Sn2Cu4S5 [R-3m]
functional: r2SCAN
Cu 3d PDOS per atom integrated over occupied states: 9.6
occupied Cu 3d band centre relative to EF: -2.27 eV
Sn 5s PDOS per atom integrated over occupied states: 1.9
occupied Sn 5s band centre relative to EF: -5.96 eV
Sn 5p PDOS per atom integrated over occupied states: 1.7
S 3p PDOS per atom integrated over occupied states: 4.8

La2Ga2In2O [I4/mmm]
functional: r2SCAN
incompressibility: 45 GPa

Sr2O2F2 [C2/m]
functional: r2SCAN
ΔE_hull: 22 meV/atom
cohesive energy: 4.98 eV atom⁻¹
D_calc: 4.38 g/cm^3

alpha-ErLiO2
functional: r2SCAN
me*: 0.47 m_e

In2Cu2Ni2ZrHf [P-4m2]
functional: r2SCAN
EFG Vzz (Cu): 0.34 ×10²¹ V/m²
asymmetry parameter of the electric field gradient at Cu: 0.96
magnitude of CQ(Cu): 1.82 MHz
highest Cu NQR frequency: 1.04 MHz

MgCdZnO3 [P-3m1]
functional: r²SCAN+rVV10
calculated minimum vertical band gap: 1.712 eV

K2Hg3Te2 [C2/m]
functional: HSE06
calculated lowest direct bandgap: 0.54 eV
calculated band gap with SOC: 0.34 eV
calculated minimum direct band gap with spin-orbit coupling: 0.34 eV

Pd2La2O5 [P42/m], temp. 600 K
functional: r2SCAN
phonon frequency at which cumulative κ_lat reaches 50% of the total: 53 cm^-1
phonon frequency at which cumulative κ_lat reaches 90% of the total: 156 cm^-1

Zr2NiP [Amm2]
functional: r2SCAN
EFG Vzz (Ni): 2.92 ×10²¹ V/m²
asymmetry parameter of the electric field gradient at Ni: 0.75
magnitude of CQ(Ni): 11.4 MHz
highest Ni NQR frequency: 6.23 MHz
EFG Vzz (P): -1.20 ×10²¹ V/m²
asymmetry parameter of the electric field gradient at P: 0.94

Ti3Bi2La2O12 [Fmm2]
functional: r2SCAN
clamped-ion dielectric permittivity ε(∞): 5.73
lattice contribution to the static dielectric constant: 106
index of refraction: 2.39
n_max − n_min: 0.057
reflectivity below the band gap: 0.169
electronic dipole polarizability: 35.7 Å³ per formula unit

Ni9Pt2Co [P-3m1]
functional: HSE06
volume: 12.3 Å3/atom

Zr2Lu2S7 [Fd-3m]
functional: PBEsol
polycrystalline shear modulus in the Voigt-Reuss-Hill approximation: 24.58 GPa
modulus of elasticity (Hill average): 67.21 GPa
elastic modulus C11: 140.4 GPa
elastic modulus C12: 56.19 GPa
elastic modulus C44: 16.88 GPa

IrYF6 [R-3], missing F atom (VF)
functional: HSE06
(+1/0) charge transition level above the VBM: 0.84 eV
(+1/0) charge transition level below the CBM: 3.66 eV
(0/−1) charge transition level above the VBM: 2.48 eV
(0/−1) charge transition level below the CBM: 2.02 eV

Ni4Zr3Sb2As2 [I-42m]
functional: r2SCAN
remark: signs depend on the cell's orientation
e14: 0.08 C/m²
e36: 0.16 C/m²

Ti3N2 [R-3c]
functional: r2SCAN
shear modulus G: 143 GPa
tensile modulus: 359 GPa
Poisson's ratio ν: 0.25
D_calc: 5.12 g/cm^3
bulk modulus B: 241 GPa
elastic anisotropy (universal index): 0.02

Rh7Sc4P6 [Im-3m]
functional: r2SCAN
unscreened Drude plasma frequency ħω_p: 2.89 eV
energy of the lowest plasmon mode: 19.67 eV
solar energy absorption of an opaque layer: 49 %
visible light transmission (VLT) through a 10 nm film: 21 %
average interband ε₂ between 800 and 2500 nm: 22